According to DFT-PBEsol, Ag₂CuGa₂ (C2/m) has a heat of formation of -0.01 eV/atom. At the the RPA on formation and cohesion (on r²SCAN's orbitals) level, chalcopyrite CuBS₂ shows an E_coh (RPA) of 4.07 eV/atom and a RPA formation energy of -0.49 eV/atom. According to r²SCAN+rVV10, WTe₂ (R3m) has an energy above hull (E_hull) of 35 meV per atom, a cohesive energy of the solid of 4.55 eV/atom, a calculated density of 9.38 g/cc and an E_form (SOC) of -0.049 eV/atom. When WTe2 (Pmn21) is measured, the density is 9.43 g/cm³ and the formation enthalpy is -38 kJ/mol, or -0.131 eV/atom (single crystal, 298.15 K, fluorine combustion calorimetry). At the DFT-HSE06 level, TlCeIn₂Br₆ (R3) shows a largest sphere-integrated Ce moment magnitude of 0.99 μB. At the SevenNet-l3i5 (machine-learned potential) level, SrCu (P6₃/mmc) shows a volume of 31.4 A^3/atom. At the DFT-r2SCAN level, BaBPO₅ (P3₁21) (T = 300 K) shows a frequency ω at which the normalized cumulative κ_L reaches 50% of 60 cm^-1 and a frequency ω at which the normalized cumulative κ_L reaches 90% of 605 cm^-1. According to LMBJ, RaMoF₆ (R3̄m) has a highest spin moment of any atom of 1.812 μB. At the r²SCAN+rVV10 level, Sr₂MgAsP (Cmc2₁) shows a volume of 27.6 A^3/atom. At the an optimally tuned hybrid with spin-orbit coupling level, Lu2Zr5O13 (I-4m2) shows a calculated VBM–CBM gap of 5.01 eV. According to DFT-r2SCAN, SrMg₂AuSn (I4mm) has an EFG V_zz (Sr) of 4.33 ×10²¹ V/m², a quadrupole asymmetry parameter for strontium of 0.00, a modulus of the strontium nuclear quadrupole coupling e²Qq/h of 31.9 MHz, a highest pure quadrupole resonance frequency of strontium of 5.32 MHz and a quadrupole asymmetry parameter for magnesium of 0.97. According to r²SCAN with HSE06 band edges, an iron dopant on a magnesium site (Fe_{Mg}) in ordered Mg₀.₅Zn₀.₅O (Pmc2₁) has a (0/+) charge transition level above the VBM of 3.30 eV and a (0/+) charge transition level below the CBM of 0.55 eV. According to PET-OMAD-S (machine-learned potential), Au₅Cu (P4/mmm) has a lowest Γ-point phonon frequency excluding acoustic modes (imaginary reported as negative) of 35.97 cm^-1.